Simulation summary

formula	symmetry	method	remark	result
Heusler Co2FeIn	Fm-3m	DFT (PBE)	-	net moment 5.12 μB/formula unit
rock-salt rubidium chloride	Fm-3m	r2SCAN+rVV10	-	net magnetic moment 0.00 μB per formula unit
CeYAg4In2	P4/mmm	DFT (r2SCAN)	another spin order may be lower	magnetic moment 1.09 μB/formula unit
In5LaRh	P4/mmm	DFT (r2SCAN)	-	magnetic moment per formula unit 0.00 μB
CsCl-type AgYb	-	r2SCAN+rVV10	-	magnetic moment 0.00 μB per formula unit
SrW4C4	I4/m	DFT (r2SCAN)	-	total magnetic moment 0.00 μB per formula unit
B4PuRu	Cmmm	PBEsol+SOC	not the ground state	total magnetic moment per formula unit 3.87 μB
Zr5MnTl3	P63/mcm	DFT (r2SCAN)	-	total spin moment per formula unit 0.00 μB